Computed values

crystal & symmetry & theory & result \\
\hline
Rb2PdBrCl2I & Amm2 & PBEsol & volume of the unit cell 483.5 Å³; number of formula units Z 2; volume per atom 34.54 Å³ \\
CuBi2PtO6 & R3 & PBEsol & volume of the unit cell (hexagonal axes, 30 atoms) 374.8 Å³ \\
Pb4GeSn3 & Cm, #8 & r2SCAN & volume of the unit cell (16 atoms) 589.9 Å³; volume per atom 36.87 Å³ \\
PdCu2Al & F-43m & r2SCAN & volume of the unit cell (Z = 4) 207.2 Å³; volume per atom 12.95 Å³ \\
In4PSb3 & Amm2, #38 & MACE-MPA-0 (machine-learned potential) & volume of the unit cell 538.0 Å³; number of formula units Z 2 \\
Sc2RhO5 & P2/c, #13 & r2SCAN & volume of the unit cell 372.2 Å³; number of atoms in the cell 32; volume per atom 11.63 Å³ \\
Ti3SbO2 & P-3m1, #164 & SOGGA11 & volume of the unit cell (Z = 1) 79.47 Å³; volume per atom 13.25 Å³ \\
TiV2N & P4/nmm, #129 & r2SCAN & volume of the unit cell 93.92 Å³; number of atoms in the cell 8 \\
CsNa3Cl4 & Pm-3m, #221 & PBEsol & volume of the unit cell 234.8 Å³; number of formula units Z 1 \\
TaN & P6_3/mmc, #194 & PBE & volume of the unit cell (4 atoms) 43.69 Å³; volume per atom 10.92 Å³ \\
CdMg2S3 & I-4m2 & PET-OMAD-S (machine-learned potential) & volume of the unit cell (12 atoms) 278.9 Å³ \\
Ca2Bi2O7 & C2/m & LDA & volume of the unit cell 372.8 Å³; number of atoms in the cell 22 \\
Ga5PAs2Sb2 & R3m, #160 & PET-MAD-S 1.6 (machine-learned potential) & volume of the unit cell (hexagonal axes) 739.8 Å³; number of formula units Z 3 \\
Ba32Ga12O & P1, #1 & r²SCAN+rVV10 & volume of the unit cell (Z = 1) 1858 Å³ \\
ZrRu2O7 & C2/c & r²SCAN+rVV10 & volume of the unit cell 448.8 Å³; number of atoms in the cell 40; volume per atom 11.22 Å³ \\
InAlSb2 & Cm, #8 & PBE & volume of the unit cell 206.5 Å³; number of formula units Z 2 \\